First-principles data

Task: estimate the r2SCAN+U result for KPuSn2Cl8 (P-1).
Answer: sizes of spin moments (with spin-orbit coupling, Pu) 4.57 μB and net spin moment (with spin-orbit coupling) 4.85 μB per formula unit

Q: What does r2SCAN+U give for AcZnPuO6 (P312)?
A: The sizes of spin moments (with spin-orbit coupling, Pu) is 1.16 μB and the net spin moment (with spin-orbit coupling) is 0.97 μB per formula unit.

Q: What does DFT-r2SCAN give for AcCuOsO6 (P1)?
A: The sizes of spin moments (with spin-orbit coupling, Cu) is 0.56 μB and the sizes of spin moments (with spin-orbit coupling, Os) is 0.32 μB.